PdTa8 (space group #139), at 3 GPa by GGA-PBEsol -> lowest zone-centre optic mode frequency (negative when imaginary) 92.35 1/cm